We ran r2SCAN meta-GGA on V6WAl [Amm2] and found that its net spin magnetic moment including spin–orbit interaction is 0.87 μB per formula unit.

When tetragonal Ru2WTa3 [No. 123] is calculated with r2SCAN meta-GGA, the net spin magnetic moment including spin–orbit interaction is 0.25 μB per formula unit.

When monoclinic Al2Bi5O12 [No. 12] is calculated with r2SCAN meta-GGA, the net spin magnetic moment including spin–orbit interaction is 0.99 μB per formula unit.

When monoclinic U2ScBa3O9 [No. 8] is calculated with r2SCAN+U, the net spin magnetic moment including spin–orbit interaction is 2.84 μB per formula unit.

When cubic NpCdK2O6 [No. 225] is calculated with r2SCAN meta-GGA, the net spin magnetic moment including spin–orbit interaction is 0.35 μB per formula unit.

We ran r2SCAN+U on orthorhombic Pu2Ra2O7 [No. 74] and found that its net spin magnetic moment including spin–orbit interaction is 5.69 μB per formula unit.

We ran r2SCAN meta-GGA on tetragonal Ni14TaMg [No. 123] and found that its net spin magnetic moment including spin–orbit interaction is 7.03 μB per formula unit.

We ran r2SCAN meta-GGA on Hf2Co5AlB2 [P4/mbm] and found that its net spin magnetic moment including spin–orbit interaction is 1.56 μB per formula unit.

We ran r2SCAN+rVV10 on hexagonal La5Sb3 [No. 193] and found that its net spin magnetic moment including spin–orbit interaction is 1.73 μB per formula unit.